ErNiAl (P-62m); r2SCAN; first-neighbor distance r(Ni–Al): 2.50 Å; first-neighbor distance r(Er–Ni): 2.81 Å
yttrium disulfide (P21/c); r²SCAN shifted to the HSE06 gap; static index of refraction (electronic only): 2.86; high-frequency dielectric constant ε∞: 8.19; n(589 nm): 3.18; long-wavelength birefringence: 0.461; 589 nm birefringence: 0.739; direct absorption edge (α = 1 μm⁻¹): 2.74 eV
Zn3Ge (Pm-3m); PET-OMAD-S (machine-learned potential); volume per atom: 15.4 Å³/atom
BaZnSbF7 (P21/c); r2SCAN; Ba-site Vzz: -12.2 ×10²¹ V/m²; EFG asymmetry parameter η at the Ba site: 0.32; magnitude of the Ba quadrupole coupling constant: 69.5 MHz; Ba NQR frequency ν_NQR (highest line): 35.4 MHz; Zn-site Vzz: -6.60 ×10²¹ V/m²; EFG asymmetry parameter η at the Zn site: 0.27
Mg2ZrRh3 (P-3m1); r2SCAN; CIELAB lightness: 77; CIELAB a*: -1; CIELAB b* (+ yellow, − blue): 5; CIELAB chroma C*: 6
C2H4N8O6 (P-1); HSE06; theoretical min. direct gap: 4.36 eV; theoretical Eg^SOC: 4.31 eV
MgHfMoO6 (P42nm); r2SCAN; theoretical band-gap energy: 2.15 eV
hexagonal lanthanum oxide (P-3m1), Sr–vacancy defect pair (SrLa–VLa); HSE06 (remark: the host may rearrange around Sr_La–v_La(0)); metastable ε(0/1−) − Ev: 1.34 eV; metastable Ec − ε(0/1−): 3.96 eV
GaVMoO6 (P42nm); r²SCAN+U; avg. spin mag. moment per V (own + induced): 1 μ_B; avg. spin mag. moment per Mo (own + induced): 1 μ_B
Co5PdS8 (F-43m); r2SCAN; enthalpy of formation: -0.49 eV per atom
Im-3m Ta(110) on Fd-3m MgAl2O4(110); r²SCAN+rVV10 with HSE06 band edges (remark: this method failed a lab check: a barrier's change between two metals on one substrate); n-SBH: 2.81 eV; p-SBH: 4.46 eV
Ba4HfN4 (P-1); r2SCAN; single-crystal elastic constant C44: 21.5 GPa; single-crystal elastic constant C55: 23.6 GPa; single-crystal elastic constant C66: 23.1 GPa; single-crystal elastic constant C14: -7.2 GPa; single-crystal elastic constant C15: 10.8 GPa; single-crystal elastic constant C16: -9.0 GPa
YPt7Sn2Ge2 (I4/mmm); r2SCAN; ρλ along the worst axis: 42.8 ×10⁻¹⁶ Ω m²
In4Al2NP5 (Pm), neutral P self-interstitial (P(i)), 24-site supercell, all Δμ = 0 relative to the elemental phases; HSE06 (remark: doubtful: it includes the strain energy of another functional's geometry); energy of formation: 1.92 eV
MgMn3Rh4 (Pmmm); r2SCAN; modulus of rigidity: 82.8 GPa; elastic modulus (E): 212 GPa; Poisson's ratio: 0.28; density: 8.87 g/cc; bulk modulus: 163 GPa; A^U: 0.26
SrPdIn2Si (I4mm); r2SCAN; Fermi-level density of states: 0.36 per eV per atom
MgB9N (R-3m), Al interstitial defect (Al(i)); r²SCAN, against HSE06's band edges; deepest defect level measured from the nearest band edge: 1.08 eV
YSiS (P3m1); PBEsol; volume per atom: 20.3 Å³/atom
Cr3Ir gate electrode on a-SiO2; r²SCAN with HSE06 band edges (remark: a learned potential made the glass; doubtful); p-SBH: 4.991 eV
Hf2Zr2S7Se (Cm), two-dimensional crystal, 2-layer slab; r²SCAN+D3(BJ); cleavage energy: 0.35 J m-2
CeTbEr2N4 (P2/m); r2SCAN; enthalpy of formation: -1.93 eV per atom
film of PtSi(100) [Pnma] on TbAsO4(100) [I41/amd]; r²SCAN+rVV10 (remark: this method failed a lab check: work of separation); work per unit area to separate the interface into two free surfaces: 0.93 J m-2
PrNdO2(CN2) (P3m1); r2SCAN; enthalpy of formation: -2.25 eV per atom
KNaMg2Bi2 (P4mm), Te-on-Bi substitution (TeBi) (site 1 of 2), 1-in-8 replacement; r2SCAN; substitution energy: -0.18 eV